Calculated properties

Within r2SCAN, for the best-conducting or the mean polarisation, Hf2TiN [Immm] (remark: above a zero of ε1 at 1.42 eV that is too damped to count) is found to have a lowest plasmon energy (best-conducting or mean polarization) of 17.40 eV.
Within r²SCAN, the (10-10) surface of Ba6PdAg [P-31c] (ending in half a plane of Ba4Pd2 over Ba4Ag) is found to have a surface energy per unit area of 0.4 J/m2.
amorphous 44.9Ta2O5–55.1HfO2 (mol%) was studied in r2SCAN+rVV10 (remark: a learned potential made the glass), where its mass density ρm equals 8.111 g/cm^3, its E equals 104.562 GPa, its mean coordination of the cations equals 5.914, its average bond length d_avg equals 2.020 Å and its E_form equals -3.255 eV/atom.
BaSrBiTaO6 [Cm, no. 8] was studied in r2SCAN+D3(BJ), where its orientationally averaged effective hole mass (harmonic average) equals 0.483 m₀.
Y2PdGa12 [P4/nbm, no. 125] was studied in r²SCAN, where its g(EF) equals 0.24 per eV per atom.
Within r2SCAN shifted to the HSE06 gap, SrCa4P8 [C2/m, no. 12] is found to have a theoretical onset–gap separation (E_onset − E_gap) of 0.32 eV, an E_onset (direct absorption, α = 10/μm) of 2.54 eV, an α at 589 nm (direct transitions only) of 0.45 per μm and a η_max of an ideal 0.5 μm thick solar cell (direct transitions only) of 17.1 %.
Within G0W0 from r2SCAN, Sc3HfN4 [P63/mmc, no. 194] is found to have a G0W0 electron lifetime at 2 eV of 7.2 fs, a G0W0 electron inelastic mean free path at 2 eV of 2.7 nm, a G0W0 electron inelastic mean free path at 5 eV of 0.7 nm, a τh at 2 eV (G₀W₀) of 15.6 fs and a G0W0 hole inelastic mean free path at 2 eV of 4.8 nm.
a-Hf0.88Al0.12O0.776N0.776 was studied in r2SCAN+rVV10 (remark: a learned potential made the glass; this method failed its lab check; its conductivities tend to be low), where its Allen–Feldman κ at 100 K equals 0.395 W/mK, its Allen–Feldman κ at 150 K equals 0.537 W/mK, its Allen–Feldman κ at 200 K equals 0.651 W/mK, its Allen–Feldman κ at 250 K equals 0.739 W/mK, its Allen–Feldman κ at 400 K equals 0.886 W/mK and its Allen–Feldman κ at 500 K equals 0.933 W/mK.
the NaI(100)/AgAlTe2(110) interface was studied in r2SCAN+rVV10, where its work per unit area to separate the interface into two free surfaces equals 0.235 J/m2, its closest atomic contact across the interface equals 2.75 Å and its interface dipole (ID) equals -0.953 eV.
Lu3C2 [C2/m] was studied in r²SCAN, where its formation enthalpy equals -0.5 eV/atom.
ScIr2Ga7 [I4/mmm, no. 139] was studied in r²SCAN, where its average Sc Bader charge equals 1.45 e, its average Ir Bader charge equals -1.43 e and its average Ga Bader charge equals 0.20 e.
A pair made of oxygen-site sulfur and oxygen-site sulfur (S_O–S_O) in alpha-quartz SiO2 was studied in r²SCAN, where its transition level ε(+2/+1) measured from the VBM equals 0.62 eV and its transition level ε(+1/0) measured from the VBM equals 1.48 eV.
Ba2MnO4 [Pnma, no. 62] was studied in r2SCAN+U shifted to the HSE06 gap, where its theoretical onset–gap separation (E_onset − E_gap) equals 0.04 eV, its E_onset (direct absorption, α = 10/μm) equals 4.08 eV, its α at 589 nm (direct transitions only) equals 0.00 per μm and its η_max of an ideal 0.5 μm thick solar cell (direct transitions only) equals 7.9 %.
A pair made of interstitial hydrogen and silicon-site gallium (H_i–Ga_Si) in 4H-SiC was studied in r²SCAN, where its metastable transition level ε(−1/−2) measured from the VBM equals 1.25 eV.
Within r²SCAN, SrSO4 [P6422, no. 181] (at 300 K) is found to have a constant-volume volumetric heat capacity ρc_v of 1.65 MJ/(m³ K).
Within GGA-PBEsol, Ba2HfZrF12 [C222] (remark: doubtful) is found to have an orientationally averaged effective hole mass (harmonic average) of 1.776 m₀.
Within r²SCAN, Ti4Ru7Ge6 [Im-3m, no. 229] is found to have a formation enthalpy of -0.5 eV/atom.
Within r²SCAN, CrNpOSe2 [C2/m] is found to have an absolute local spin moment on Np including SOC of 3.16 μB and a total spin moment M_spin with spin–orbit coupling (SOC) of 6.87 μB per formula unit.
C20H26N4NiO8 [P-1] was studied in HSE, where its theoretical electronic band gap equals 3.5 eV.
Within r²SCAN, MgIr3 [Imm2, no. 44] is found to have a shear elastic modulus of 137 GPa, an E of 351 GPa, a lateral contraction ratio ν of 0.28, a mass per unit volume of 17.3 g/cm^3, a bulk modulus B of 270 GPa and a universal anisotropic index of 0.23.
Within PET-OMat-S (machine-learned potential), Nb5CoSi2 [P-4m2, no. 115] is found to have a bulk modulus B0 of 173 GPa.
Zn2TiO4 [Pbam] was studied in DSH, where its theoretical electronic band gap equals 4.9 eV. Measurements on Zn2TiO4 (cubic inverse spinel, Fd-3m) find an optical gap of 3.44 eV (direct Tauc plot, phase assigned within multiphase powder, diffuse reflectance Tauc plot).
P63/mmc Ru(0001) on I4/mcm CoSn2(110) was studied in r2SCAN+rVV10, where its work per unit area to separate the interface into two free surfaces equals 3.20 J/m2, its closest atomic contact across the interface equals 2.62 Å and its work function of Ru minus that of CoSn2 equals 0.69 eV.
Within r²SCAN, Ca2MoN3 [P-1, no. 2] is found to have a shear elastic modulus of 42.4 GPa, an E of 111 GPa, a lateral contraction ratio ν of 0.31, a mass per unit volume of 4.01 g/cm^3, a bulk modulus B of 96.1 GPa and a universal anisotropic index of 0.91.